DFT results

According to r²SCAN-L, Ga2Mn2S5 (P-3m1) (spin-unpolarized) (remark: doubtful: it includes the strain energy of another functional's geometry) has an energy difference ΔE with respect to the ferromagnetically initialised state of 1405 meV per Mn atom. According to DFT-r2SCAN, ThAg2Tl2Se4 (C2/m) has a ρ of 7.91 g/cm^3, an energy relative to the most stable decomposition products of -18 meV/atom and an E_coh of 3.82 eV per atom. At the DFT-HSE06 level, Nb2HfTaC2N2 (C2/m) shows a calculated band-gap energy of 0.00 eV. At the r²SCAN+rVV10 with HSE06 band edges level, Li on the Mg site in ordered Mg0.25Cd0.75Te (I-42m) shows a donor level (+/0) above Ev of 0.02 eV, a donor level (+/0) below Ec of 1.99 eV, an acceptor level (0/-) above Ev of 0.10 eV and an acceptor level (0/-) below Ec of 1.91 eV. At the r²SCAN+rVV10 with HSE06 band edges level, a cubic ZrMo2(110) contact on orthorhombic In4Te3(010) (remark: this method failed a lab check: a barrier's change between two metals on one substrate) shows an n-type SBH of 0.560 eV and a p-type SBH of -0.0931 eV. At the r²SCAN+rVV10 level, cubic Al(110) on an orthorhombic Sr2Ta2O7(010) substrate shows a shortest distance across the interface of 1.84 Å and an interface dipole potential of 1.03 eV. At the MACE-MPA-0 (machine-learned potential) level, ZrHf3O (Pm-3m) shows a bulk modulus B0 of 124 GPa. At the DFT-HSE06 level, LiRbGeF6 (P312) (+3% equibiaxial strain in (11-20), other strain components zero) shows a strong-absorption edge at α = 10 × 10⁴ cm⁻¹ of 9.374 eV, a power reflection coefficient at 589 nm of 1.930 %, a n(589 nm) of 1.323, an extinction coefficient k at 589 nm of 0.000, a n(193 nm) of 1.375 and an extinction coefficient k at 193 nm of 0.000. At the AM05 level, InAuPdTi (F-43m) (cell parameters taken from TiPdCuIn) shows a density of states within about 0.2 eV of the Fermi energy of 0.544 states/eV per atom and a mean Fermi speed of 4.266 10⁵ m/s. At the DFT-r2SCAN level, PtTiZr2 (P4/mmm) shows a mean atoms-in-molecules (AIM) charge on Zr of 0.89 e, a mean atoms-in-molecules (AIM) charge on Ti of 0.22 e and a mean atoms-in-molecules (AIM) charge on Pt of -2.00 e. At the DFT-HSE06 level, a defect pair of substitutional Mg and interstitial H in cubic diamond (carbon) (remark: at or just beyond a band edge in HSE06) shows a double donor level (2+/+) above Ev of -0.09 eV and a double donor level (2+/+) below Ec of 5.39 eV. At the DFT-r2SCAN level, RbTlPtF6 (P312) shows a calculated minimum direct energy gap of 2.87 eV and a calculated electronic band gap Eg with SOC included of 2.65 eV.